Computed values

r2SCAN meta-GGA gives Al5NbSc6 (No. 71) an elastic stiffness C44 of 84.7 GPa, an elastic stiffness C55 of 20.2 GPa and an elastic stiffness C66 of 80.1 GPa. r2SCAN+rVV10 with HSE06 band edges gives Fm-3m Na2O(111) on R-3m Sb2Te3(0001) a valence-band edge of Na2O above that of Sb2Te3 of -0.262 eV and a conduction-band edge of Na2O above that of Sb2Te3 of 3.12 eV.